Simulation summary

| Compound | Space group | Theory | Remark | Result |
|---|---|---|---|---|
| monoclinic Zn3N2 (trizinc dinitride) | C2/m, #12 | MACE-MPA-0 (machine-learned potential) | - | unit cell volume 344.4 Å³; number of atoms in the cell 30; volume per atom 11.48 Å³ |
| trigonal RbKPb2Sb2 | P3m1, #156 | r²SCAN | - | unit cell volume 237.5 Å³; number of formula units Z 1 |
| triclinic HfZr3S8 | P1, #1 | PBE | - | unit-cell volume 249.3 Å³; number of formula units Z 1; volume per atom 20.77 Å³ |
| NbPt2Se4Te2 | Cm | r²SCAN+rVV10 | - | volume of the unit cell 428.3 Å³; number of formula units Z 2; volume per atom 23.80 Å³ |
| cubic TiCo2Pt | Fm-3m, #225 | r²SCAN | - | cell volume V 215.2 Å³; number of atoms in the cell 16; volume per atom 13.45 Å³ |
| Al3PAs2 | P63mc | r²SCAN | - | cell volume V 265.0 Å³; number of formula units Z 2 |
| monoclinic ordered GaSb0.4As0.6 | Cm, #8 | PBEsol | - | cell volume 497.9 Å³; number of atoms in the cell 20 |
| LuYMgHg | F-43m | r²SCAN | - | cell volume V 403.2 Å³; number of formula units Z 4; volume per atom 25.20 Å³ |
| tetragonal Nb3ZrO8 | I-42m, #121 | PBEsol | - | unit cell volume (Z = 2) 254.1 Å³ |
| BaFeF4 | Cmc21 | r²SCAN | - | unit cell volume (Z = 4) 362.9 Å³ |
| Sn5Se3Te2 | C2/m | r²SCAN | - | volume of the conventional unit cell 584.8 Å³; number of formula units Z 2; volume per atom 29.24 Å³ |
| tetragonal Hf8Ru3Pt | P4/mmm, #123 | PET-OMat-S (machine-learned potential) | - | unit cell volume (12 atoms) 225.9 Å³; volume per atom 18.83 Å³ |
| Y2GeCl2 | R-3m | rev-vdW-DF2 | - | cell volume (hexagonal axes) 390.9 Å³; number of formula units Z 3; volume per atom 26.06 Å³ |
| triclinic Li3Sn2Cl7 | P1, #1 | r²SCAN+rVV10 | - | unit cell volume 258.6 Å³; number of formula units Z 1 |
| monoclinic CO2 (carbon dioxide) | C2/c, #15 | r²SCAN+D3(BJ) | doubtful | cell volume 182.8 Å³; number of atoms in the cell 12 |
| triclinic CaSbO4 | P-1, #2 | HSE06 | - | cell volume V 170.2 Å³; number of formula units Z 2 |